Computed values

K2LaIO6 [Fm-3m] was studied in r²SCAN+rVV10, where its energy of formation equals -1.92 eV per atom.
Mg5Ag9Ga6 [I-4] was studied in DFT-PBE, where its energy of formation equals -0.13 eV per atom.
Cd3Zn3S5Se [Cm] was studied in PET-OMAD-S (machine-learned potential), where its energy of formation equals -0.69 eV per atom.
Within DFT-r2SCAN, CsNa4PbSb [R3m] is found to have an energy of formation of -0.32 eV per atom.